Simulation summary

Calculations on Zr2InN MAX phase (+1.5% biaxial strain in the (0001) plane, other dimensions held) with r2SCAN+SOC yield a D(E) averaged from about 0.2 eV below to about 0.2 eV above E_F of 0.426 states/eV per atom, an energy relative to the unstrained structure of 7.759 meV per atom and an average in-plane stress (tensile positive) of 4.559 GPa.

With r2SCAN, we obtain for MgCoIrGa in F-43m a mean-field ordering temperature of 624 K, a paramagnetic Curie temperature θ_p of -490 K and a bandwidth of the spin-wave dispersion of 354 meV.

Calculations on HfTiFe2Ir2Ga2 in P-4m2, No. 115 with r2SCAN yield an elastic stiffness C11 of 391 GPa, an elastic stiffness C12 of 125 GPa, an elastic stiffness C13 of 156 GPa, an elastic stiffness C33 of 363 GPa, an elastic stiffness C44 of 134 GPa and an elastic stiffness C66 of 106 GPa.

With r2SCAN with HSE06 band edges, we obtain for Mg3Ti in contact with a-HfO2 (remark: a learned potential made the glass; doubtful) a φ_Bp of 4.489 eV.

With r2SCAN+rVV10 and r2SCAN, we obtain for K2S5 in P212121 (remark: signs depend on the cell's orientation) a piezoelectric stress coefficient e14 of 0.06 C/m2, a piezoelectric stress coefficient e25 of -0.07 C/m2 and a piezoelectric stress coefficient e36 of -0.01 C/m2.

Calculations on the barium magnesium iridium oxide Ba4MgIr3O12 in R-3m, No. 166 with r2SCAN yield a DOS at E_F of 0.51 per eV per atom.

Calculations on Rb3As2Br9 in P-3m1 with r2SCAN with spin–orbit coupling yield a VB spin splitting of 0.00 meV, a spin-splitting coefficient α_VB of 0.00 eV Å, a conduction band spin-splitting energy of 0.00 meV and a linear spin-splitting coefficient of the conduction band of 0.00 eV Å.

With HSE12, we obtain for Pt2Se3Te in P2/m, No. 10 a D(E) averaged from about 0.4 eV below to about 0.4 eV above E_F of 0.158 states/eV per atom.

Calculations on BaSc4Si5O17 in P2_1/m, No. 11 with r2SCAN yield an effective mass of electrons at an angle of 6° to the crystallographic a axis of 2.7 mₑ and an electron effective mass along a direction 6° from the reciprocal axis c* of 5.3 mₑ.

Calculations on n-type carriers in zinc tin oxide ZnSn2O5 in Cmcm, No. 63 with HSE06 with spin–orbit coupling yield a thermopower S with 1e+18 carriers/cm³ at 900 K of -466 μV K⁻¹, a thermopower S with 1e+19 carriers/cm³ at 900 K of -271 μV K⁻¹ and a thermopower S with 1e+20 carriers/cm³ at 900 K of -106 μV K⁻¹.

Calculations on RaAu intermetallic in Pnma, No. 62 with r2SCAN yield an average volume per atom of 36.2 Å^3/atom.

With HSE06, we obtain for the yttrium tantalum oxide Y3TaO7 in C222_1, No. 20 a computed direct band gap of 5.43 eV, a computed band-gap energy (incl. SOC) of 5.13 eV and a computed minimum direct band gap with spin-orbit coupling of 5.37 eV.

Calculations on the strontium gadolinium ruthenium oxide Sr2GdRuO6 in I4/m, No. 87 with r2SCAN yield a number of 5d electrons per gadolinium atom in filled states of 1.4, a centroid of the occupied Gd 5d PDOS (E_VBM = 0) of -3.18 eV, a number of 4f electrons per gadolinium atom in filled states of 7.1, a centroid of the occupied Gd 4f PDOS (E_VBM = 0) of -2.40 eV, a number of 4d electrons per ruthenium atom in filled states of 5.5 and a centroid of the occupied Ru 4d PDOS (E_VBM = 0) of -4.24 eV.

Calculations on the barium bismuth iron sulfide Ba2BiFeS5 in Pnma, No. 62 with r2SCAN+rVV10 yield an effective mass of electrons of 3.80 mₑ.

With r2SCAN+rVV10, we obtain for the (021) facet of BeGeAsP in Cc, No. 9 (remark: may be polar) a surface energy σ of 1.29 J m⁻².

Calculations on Th3P4 (thorium(IV) phosphide) in I-43d, No. 220 with r2SCAN yield a vibrational free energy at 50 K of 33 meV per atom, a vibrational free energy at 100 K of 29 meV per atom, a vibrational free energy at 200 K of 11 meV per atom, a vibrational free energy at 298 K of -18 meV per atom, a vibrational free energy at 600 K of -149 meV per atom and a vibrational free energy at 1000 K of -382 meV per atom.

Calculations on electrons in Ca2SiB2O7 in P-421m with HSE06 with spin–orbit coupling yield a thermopower S with 1e+18 carriers/cm³ at 600 K of -511 μV K⁻¹, a thermopower S with 1e+19 carriers/cm³ at 600 K of -315 μV K⁻¹, a thermopower S with 1e+20 carriers/cm³ at 600 K of -138 μV K⁻¹ and a thermopower S with 1e+21 carriers/cm³ at 600 K of -40 μV K⁻¹.

With r2SCAN+U, we obtain for Na2Ba6Mn2Ru2O17 in P63/mmc a sodium electric field gradient (V_zz) of -0.41 ×10²¹ V/m², an asymmetry parameter η of the Na EFG tensor of 0.02, a modulus of the sodium nuclear quadrupole coupling e²Qq/h of 1.03 MHz, a highest pure quadrupole resonance frequency of sodium of 0.516 MHz, a manganese electric field gradient (V_zz) of 0.28 ×10²¹ V/m² and an asymmetry parameter η of the Mn EFG tensor of 0.29.

Calculations on Nb3Al2N in P4132 with r2SCAN yield a bulk modulus of 208 GPa.

With r2SCAN, we obtain for Sc3NiRh2In3 intermetallic in P-62m, No. 189 a modulus of the indium nuclear quadrupole coupling e²Qq/h of 113 MHz and a highest pure quadrupole resonance frequency of indium of 18.6 MHz.

With r2SCAN, we obtain for Hf2TiNi9 intermetallic in P4/mmm, No. 123 a DOS at E_F of 0.16 per eV per atom.

Calculations on the yttrium rhodium germanide Y2Rh3Ge in R-3m, No. 166 with PBEsol+DMFT yield a maximum PM-phase persistent d-shell moment of 0.034 μB, a maximum equal-time d-shell moment of 1.194 μB and an effective mass enhancement of 1.058.

With r2SCAN+rVV10, we obtain for Ni5SbTe2 in I4/mmm, No. 139 an optical dielectric constant (real part, 633 nm) of -8.1 and an imaginary part of the dielectric function at 633 nm of 16.

Calculations on the indium aluminum tungsten oxide InAlWO6 in P-31c, No. 163 (+2% biaxial strain in the (0001) plane) with r2SCAN yield a (0001) out-of-plane strain of -1.902 %.